{"formula": "O6 Ru2 V1", "sg": "Pnnm, No. 58", "xc": "r2SCAN+U", "net magnetic moment per f.u. [μB]": 0.00}
{"formula": "Gd4 Ge1 O8", "sg": "Pnma, No. 62", "xc": "r2SCAN meta-GGA", "net magnetic moment per f.u. [μB]": 0.00}
{"formula": "Ba1 O3 Te1", "sg": "P21/m, No. 11", "xc": "HSEsol", "net magnetic moment per f.u. [μB]": 0.00}
{"formula": "F1 H5 O2", "sg": "P21/m, No. 11", "xc": "r2SCAN+rVV10", "net magnetic moment per f.u. [μB]": 0.00}